Computed values

formula; symmetry; system; functional; result
AuAl2TiS5; Pc; -; r2SCAN+rVV10; "largest site-resolved magnetic moment 0.41 μB; volume magnetization μ0M 0.00 T; absolute value of the spin polarization at EF 45 %"
Sc3Ni2CuAl3; P-62m; -; r2SCAN; "3d-projected local density of states at the Fermi level per eV per scandium atom 0.73; 3d-projected local density of states at the Fermi level per eV per nickel atom 0.36; 3d-projected local density of states at the Fermi level per eV per copper atom 0.069; 3p-projected local density of states at the Fermi level per eV per aluminum atom 0.47"
Cs4OCl2; C2/m; -; HSE06; "calculated Eg^dir 3.13 eV; calculated Eg (with SOC) 2.88 eV"
GaAlSb2; R3m; (11-20) surface; r2SCAN+rVV10; surface energy γ 0.73 J/m2
K2CdTiO4; I-4; -; PBEsol; "Hill shear modulus 12.53 GPa; VRH Young's modulus 34.31 GPa; C11 98.61 GPa; C12 36.03 GPa; C13 46.39 GPa"
Au₃Y₄Zn; P4/mmm; substitutional Mg on the Zn site, site fraction 1/4; HSE06; substitution energy E_sub 0.65 eV
C₅NbSi₄; P3m1; -; MACE-MPA-0 (machine-learned potential); lowest zone-centre optic mode frequency (negative when imaginary) 87.53 cm-1
AuBa₆RhSr₂; Fm3̄m; -; r2SCAN; mean atomic volume 52.3 Å3/atom